BaGeN2 in Cmce, No. 64 by r²SCAN → volume of the conventional unit cell 530.6 Å³, number of formula units Z 8, volume per atom 16.58 Å³
CsLuS2 in R-3m, No. 166 by LAK → volume of the conventional unit cell (hexagonal axes) 343.3 Å³, number of formula units Z 3
CeRu2Si2 in I4/mmm, No. 139 by optB88-vdW → volume of the conventional unit cell (10 atoms) 172.0 Å³
TaIr in I41/amd, No. 141 by LDA → volume of the conventional unit cell 122.9 Å³, number of atoms in the cell 8
MgZnO2 in P3m1 by MACE-MPA-0 (machine-learned potential) → volume of the conventional unit cell 49.04 Å³, number of formula units Z 1
Sr3Ca3Pt3Ag2Au in C2, No. 5 by GGA-PBEsol → volume of the conventional unit cell 609.8 Å³, number of formula units Z 2, volume per atom 25.41 Å³
delafossite CuRhO2 in R-3m, No. 166 by GGA-PBE → volume of the conventional unit cell (hexagonal axes) 144.8 Å³, number of formula units Z 3
MgZn2AsClI2 in Pm by GGA-PBEsol → volume of the conventional unit cell 204.8 Å³, number of atoms in the cell 7
MnFe5Ge3 in P-31m, No. 162 by r²SCAN → volume of the conventional unit cell 226.3 Å³, number of atoms in the cell 18, volume per atom 12.57 Å³
Li7O2I3 in I4/mmm, No. 139 by r2SCAN+D4 → volume of the conventional unit cell (Z = 2) 400.1 Å³
Nb3MoCo2 in Fmm2, No. 42 by PET-OMat-S (machine-learned potential) → volume of the conventional unit cell (24 atoms) 366.3 Å³
Sr2Cu2Zn in C2/m, No. 12 by GGA-PBEsol → volume of the conventional unit cell (Z = 2) 235.1 Å³
hexagonal InGaO3 by PET-OMAD-S (machine-learned potential) → volume of the conventional unit cell (10 atoms) 115.8 Å³
Ca2Pd3PtSi4 in P-4m2, No. 115 by r²SCAN → volume of the conventional unit cell (10 atoms) 174.1 Å³
Ta2O5 in Cmmm, No. 65 by GGA-PBE → volume of the conventional unit cell 197.4 Å³, number of formula units Z 2
Sr4AsP11 in P1, No. 1 by HSE → volume of the conventional unit cell 383.7 Å³, number of formula units Z 1